orthorhombic CuCr2V6Ti6 (Fmmm); r2SCAN (remark: doubtful); unit cell volume 880.1 Å³; number of formula units Z 4
Mg3S2Te (P63mc); SevenNet-l3i5 (machine-learned potential); unit cell volume 317.6 Å³; number of formula units Z 2
theta-tantalum(III) nitride (P-6m2); optB88-vdW; unit-cell volume (2 atoms) 21.73 Å³
CeSn3O8 (Pm-3m); r2SCAN; unit-cell volume (Z = 1) 138.7 Å³; volume per atom 11.56 Å³
tetragonal GaIn2As3 (I-4m2); r2SCAN; cell volume V 318.3 Å³; number of formula units Z 2
tetragonal Cs2TeCl4Br2 (I4/mmm); HISS; cell volume (Z = 2) 631.0 Å³
HBO2 (P41); r²SCAN+rVV10; volume of the unit cell (Z = 4) 105.6 Å³
monoclinic Mg4Te3Se (Cm); PBEsol; unit-cell volume 503.0 Å³; number of formula units Z 2
trigonal TiLiRb2Cl6 (P-3m1); MACE-MPA-0 (machine-learned potential); unit cell volume 278.8 Å³; number of formula units Z 1
Sc2RuP (Amm2); r2SCAN; cell volume 140.2 Å³; number of atoms in the cell 8
La3Ni2N3Sb2 (I4/mmm); PET-OMat-S (machine-learned potential); conventional cell volume (20 atoms) 370.4 Å³
tetragonal Sn4CuPt3Sr2 (P-4m2); PBEsol; unit-cell volume (10 atoms) 225.2 Å³
monoclinic Ga4ZnMgSe6Te2 (C2); r2SCAN; unit cell volume (28 atoms) 744.0 Å³; volume per atom 26.57 Å³
rhombohedral BaSiH6 (R-3m); r2SCAN; unit-cell volume (hexagonal axes, 24 atoms) 267.8 Å³; volume per atom 11.16 Å³
AlB2-type titanium diboride; r2SCAN; conventional cell volume 25.53 Å³; number of formula units Z 1; volume per atom 8.510 Å³
C15 TaV2 (Fd-3m); PW91; unit cell volume 364.3 Å³; number of formula units Z 8; volume per atom 15.18 Å³
cubic PtMg (P213); TPSS; cell volume 130.0 Å³; number of atoms in the cell 8; volume per atom 16.25 Å³
trigonal Ta6CN2 (P312); r2SCAN; unit-cell volume (Z = 1) 120.7 Å³
trigonal YIn2Sc3N6 (P-3m1); PBEsol; cell volume V (12 atoms) 145.6 Å³; volume per atom 12.13 Å³
monoclinic Cd3LiCsO4 (Pm); r2SCAN; cell volume 579.6 Å³; number of formula units Z 4
hexagonal La3O (P6322); PBEsol; unit-cell volume (8 atoms) 210.1 Å³; volume per atom 26.26 Å³
tetragonal TiPbO2S (P4/mmm); rev-vdW-DF2; conventional cell volume 77.04 Å³; number of atoms in the cell 5; volume per atom 15.41 Å³
Zn5Se2Te3 (I-4m2); PBEsol; volume of the conventional unit cell 513.4 Å³; number of atoms in the cell 20; volume per atom 25.67 Å³
Bi4Ge2Te5 (R-3m); r²SCAN+D4; cell volume (hexagonal axes, 33 atoms) 1058 Å³
monoclinic V7Ag8TlF48 (P21/m); r2SCAN; cell volume V 1878 Å³; number of atoms in the cell 128
ilmenite-type zinc metasilicate (R-3); PBE; volume of the conventional unit cell (hexagonal axes, Z = 6) 280.9 Å³; volume per atom 9.363 Å³
monoclinic Ni6PdCo2 (C2/m); PBEsol; unit cell volume (18 atoms) 196.5 Å³
trigonal trimagnesium diantimonide (Mg3Sb2) (P-3m1); r²SCAN+D3(BJ); volume of the unit cell (5 atoms) 128.0 Å³; volume per atom 25.59 Å³
rhombohedral GaPd2Ba (R-3m); r2SCAN; cell volume V (hexagonal axes, Z = 3) 283.6 Å³
monoclinic Ga2Li5 (C2/m); r2SCAN; cell volume 220.6 Å³; number of formula units Z 2
trigonal dimagnesium silicate (Mg2SiO4) (P-3m1); r2SCAN; cell volume (14 atoms) 145.9 Å³
tetragonal Sr2PoTe (P4/nmm); r2SCAN; unit cell volume (Z = 2) 311.8 Å³